Simulation summary

Task: estimate the DFT (r2SCAN) result for Ir₃PdSi₄ [No. 6].
Answer: interband ε2 (3 eV) 14 and interband ε2 (5 eV) 12

Q: What does DFT (r2SCAN) give for LaRhPdIn2 [P4/nmm]?
A: The interband ε2 (3 eV) is 8.8 and the interband ε2 (5 eV) is 5.3.

Q: What does DFT (r2SCAN) give for Sr₃In₄Al₂ [No. 12]?
A: The interband ε2 (0.5 eV) is 46, the interband ε2 (0.75 eV) is 24, the interband ε2 (1 eV) is 19, the interband ε2 (1.25 eV) is 24, the interband ε2 (1.5 eV) is 24 and the interband ε2 (2 eV) is 28.

Task: estimate the DFT (r2SCAN) result for Mg₂Cu₃Zn [No. 166].
Answer: interband ε2 (0.5 eV) 59, interband ε2 (0.75 eV) 38, interband ε2 (1 eV) 19, interband ε2 (1.25 eV) 22, interband ε2 (1.5 eV) 20 and interband ε2 (2 eV) 10